Computed values

r2SCAN+U predicts that LiCa7Fe8Te8O48 [P1] has a unit-cell volume (Z = 1) of 906.5 Å³.
r2SCAN predicts that TmMg3TlPb3 [R-3m] has a unit cell volume (hexagonal axes) of 627.6 Å³ and a number of atoms in the cell of 24.
MACE-MPA-0 (machine-learned potential) predicts that pyrite-type NiS2 [Pa-3] has a conventional cell volume (12 atoms) of 176.9 Å³.
r2SCAN predicts that ScCu$_5$Zn$_2$ [P4/mmm] has a cell volume of 106.2 Å³, a number of atoms in the cell of 8 and a volume per atom of 13.28 Å³.
r2SCAN predicts that RbCuZrSe$_2$S [Cmcm] has a cell volume V of 583.0 Å³, a number of formula units Z of 4 and a volume per atom of 24.29 Å³.
LDA predicts that SnCl3Br [Pmn21] has a unit cell volume of 290.0 Å³ and a number of atoms in the cell of 10.
r2SCAN predicts that fluorite titanium dioxide has a volume of the unit cell (12 atoms) of 110.8 Å³.
r2SCAN predicts that LiFe$_4$ScO$_8$ [R3m] has a conventional cell volume (hexagonal axes) of 451.9 Å³ and a number of atoms in the cell of 42.